Simulation summary

r2SCAN predicts that Sc4Bi2O in I4/mmm (remark: doubtful: it relaxed to a cell whose proportions differ from the given one's by over 8%) has a unit-cell volume of 295.5 Å³, a number of formula units Z of 2 and a volume per atom of 21.11 Å³.

LDA gives SnSiGe2 in P-4m2 a unit-cell volume (4 atoms) of 96.20 Å³.

r2SCAN gives WVO4 in Pmn21 a unit-cell volume of 127.5 Å³, a number of atoms in the cell of 12 and a volume per atom of 10.62 Å³.

r2SCAN gives Zr3TeO8 in P21/c a unit-cell volume of 605.8 Å³ and a number of formula units Z of 4.